Simulation summary

compound  space group  functional  result
Y₃Sc₂Al₃O₁₂ garnet  -  HSE06+D3  E_form -3.6 eV/atom
RbKBr₂F₂  Cmcm  SevenNet-0 (machine-learned potential)  E_form -1.9 eV/atom
Rh2CoAl3  P4/mmm  PBEsol  DOS near E_F (about ±0.4 eV) 0.328 states/eV per atom; spin polarization ratio near the Fermi energy 7.81 %; maximum local spin moment 0.276 Bohr magnetons
aluminum titanium vanadium oxide AlTiVO₆  P4₂nm  r²SCAN  Ti quadrupolar coupling magnitude 7.97 MHz; highest Ti NQR frequency 1.70 MHz; V_zz at the V nucleus 3.43 ×10²¹ V/m²; V-site field-gradient asymmetry parameter 0.29; V quadrupolar coupling magnitude 4.31 MHz; highest V NQR frequency 0.915 MHz